Simulation summary

## Co5Si (Pmmn)
r²SCAN results
volume of the conventional unit cell (Z = 2): 130.0 Å³

## scandium(III) telluride (Sc$_{2}$Te$_{3}$) (Fddd)
r²SCAN results
volume of the conventional unit cell: 2428 Å³
number of atoms in the cell: 80

## monoclinic GaInO$_{3}$
GGA-PBEsol results
volume of the conventional unit cell (Z = 4): 247.7 Å³
volume per atom: 12.38 Å³

## Ba$_{2}$CdO$_{3}$ (I4/mmm)
vdW-DF-C09 results
volume of the conventional unit cell (Z = 2): 220.7 Å³
volume per atom: 18.39 Å³